Calculated properties

KLaTi2O6 (space group P4/mmm) | MACE-MPA-0 (machine-learned potential) | conventional cell volume (10 atoms): 122.0 Å³
Mn2Co5Pt (space group P4mm) | r²SCAN (remark: doubtful: it relaxed to a cell whose proportions differ from the given one's by over 8%) | conventional cell volume (8 atoms): 98.06 Å³ | volume per atom: 12.26 Å³
CaMg7Si4 (space group P-43m) | MACE-MPA-0+D3(BJ) (machine-learned potential) | conventional cell volume (12 atoms): 255.5 Å³
Fe2Ru4InGa (space group P4/mmm) | SevenNet-l3i5 (machine-learned potential) | conventional cell volume: 114.9 Å³ | number of atoms in the cell: 8
Cs2O2 (space group Immm) | r2SCAN+rVV10 | conventional cell volume (8 atoms): 203.4 Å³
CdZn3S4 (space group P3m1) | PET-OMAD-S (machine-learned potential) | conventional cell volume: 164.3 Å³ | number of atoms in the cell: 8
YTiCo (space group P4/nmm) | r²SCAN | conventional cell volume (Z = 2): 113.3 Å³ | volume per atom: 18.89 Å³
BaCuP (space group P63/mmc) | r2SCAN+rVV10 | conventional cell volume: 275.3 Å³ | number of formula units Z: 4